Computed values

orthorhombic Ti5Rh4Au (Pmmm, no. 47) by DFT-r2SCAN => density of states at the Fermi energy including spin-orbit interaction 0.82 per eV per atom
Hf4AlGeC2 (P-6m2) by DFT-r2SCAN => density of states at the Fermi energy including spin-orbit interaction 0.35 per eV per atom
trigonal La2PtAl6 (P-3m1, no. 164) by DFT-r2SCAN => density of states at the Fermi energy including spin-orbit interaction 0.52 per eV per atom, binding energy per atom relative to free atoms (SOC included) 4.44 eV/atom
monoclinic TlH8Te2 (C2/m, no. 12) by r²SCAN+rVV10 => density of states at the Fermi energy including spin-orbit interaction 0.18 per eV per atom
monoclinic Eu(OH)2I (P2_1/m, no. 11) by r²SCAN+rVV10 => density of states at the Fermi energy including spin-orbit interaction 0.73 per eV per atom
monoclinic NiPdTe4 (P2/m, no. 10) by r²SCAN+rVV10 => density of states at the Fermi energy including spin-orbit interaction 0.49 per eV per atom
orthorhombic SrPtIn3 (Pnma, no. 62) by DFT-r2SCAN => density of states at the Fermi energy including spin-orbit interaction 0.31 per eV per atom
tetragonal ScMgSn4 (I4/mcm, no. 140) by DFT-r2SCAN => density of states at the Fermi energy including spin-orbit interaction 0.53 per eV per atom
tetragonal MnPd3Pt4 (I4/mmm, no. 139) by DFT-r2SCAN => density of states at the Fermi energy including spin-orbit interaction 0.99 per eV per atom
cubic KOs2O6 (Fd-3m, no. 227) by DFT-r2SCAN => density of states at the Fermi energy including spin-orbit interaction 0.33 per eV per atom, binding energy per atom relative to free atoms (SOC included) 5.04 eV/atom
Fe6RhPt (P4/mmm) by DFT-r2SCAN => density of states at the Fermi energy including spin-orbit interaction 0.48 per eV per atom, binding energy per atom relative to free atoms (SOC included) 4.92 eV/atom
monoclinic Cu2Ag3Au4 (C2/m, no. 12) by DFT-r2SCAN => density of states at the Fermi energy including spin-orbit interaction 0.27 per eV per atom
monoclinic Cu2Au2Ga (C2/c, no. 15) by DFT-r2SCAN => density of states at the Fermi energy including spin-orbit interaction 0.27 per eV per atom
monoclinic ScAgAu4 (C2/m, no. 12) by DFT-r2SCAN => density of states at the Fermi energy including spin-orbit interaction 0.41 per eV per atom
hexagonal Zr3RhIr2Zn3 (P-62m, no. 189) by DFT-r2SCAN => density of states at the Fermi energy including spin-orbit interaction 0.80 per eV per atom, binding energy per atom relative to free atoms (SOC included) 5.08 eV/atom
Tl4Sc3PaTe8 (R-3m) by r²SCAN+rVV10 => density of states at the Fermi energy including spin-orbit interaction 0.31 per eV per atom
orthorhombic Rh8SnSb2 (Immm, no. 71) by DFT-r2SCAN => density of states at the Fermi energy including spin-orbit interaction 0.55 per eV per atom